At the r2SCAN meta-GGA level, TbNiGe2 in Cmcm shows a superconducting gap without 4f moments of 0.10 meV, a London penetration depth without 4f moments of 52 nm, a coherence length without 4f moments of 830 nm, a Sommerfeld coefficient with phonon enhancement of 5.6 mJ/(K² mol of formula units), a states of both spins at Fermi level of 0.40 per eV per atom and a plasma energy of 4.6 eV.